Calculated properties

With HSE06 hybrid DFT, we obtain for N2H8Rb3Al4TaF22 (No. 1) a cell volume V of 988.8 Å³ and a number of atoms in the cell of 80. Calculations on Ru2YSi2 (No. 139) with r2SCAN meta-GGA yield a volume of the conventional unit cell of 165.5 Å³, a number of atoms in the cell of 10 and a volume per atom of 16.55 Å³. With DFT (PBE), we obtain for In2Ga2NSb3 (R3m) a volume of the conventional unit cell (hexagonal axes) of 687.1 Å³, a number of formula units Z of 3 and a volume per atom of 28.63 Å³. With optPBE-vdW, we obtain for K6Hg3O (C2/m) a volume of the conventional unit cell (Z = 2) of 765.2 Å³.